Calculated properties

| Compound | Symmetry | Case | Functional | Theoretical E$_g$ (direct) [eV] | measured |
|---|---|---|---|---|---|
| calcite-type NaNO$_3$ | - | at 7.5 GPa | HSE06@PBE | 5.644 | - |
| B3 BeS | - | at 9 GPa | r2SCAN+D3(BJ) | 6.158 | - |
| CdI2-type MgBr$_2$ | P$\bar{3}$m1, No. 164 | - | DFT (LDA) | 4.147 | band gap 8.2 eV |
| Al1 In1 P2 | P$\bar{4}$m2, No. 115 | -1% biaxial strain in the (001) plane | GW (G₀W₀@PBE) | 2.318 | Al0.5In0.5P (alloy, F-43m): smallest direct gap 2.61 eV (film, 6e+17 carriers per cm³, p-type cladding layer in laser structure, photoreflectance) |
| K2S | Fm-3m | +3% uniaxial strain along [111], other dimensions held | HSE06@PBE | 3.435 | - |
| zinc-blende BeSe | F-43m | -1.5% biaxial strain in the (001) plane | HSE06@PBE | 5.590 | unstrained BeSe (zincblende, F-43m): smallest direct gap 5.5 eV (direct gap at zone centre) |
| rocksalt SrO | Fm$\bar{3}$m, No. 225 | -1% biaxial strain in the (001) plane | HSE06@PBE | 5.024 | unstrained SrO (NaCl structure, Fm-3m): smallest direct gap 5.79 eV (2 K, at X) |
| Al2 Ga1 P1 Sb2 | P3m1, No. 156 | - | HSE06@PBE | 0.717 | - |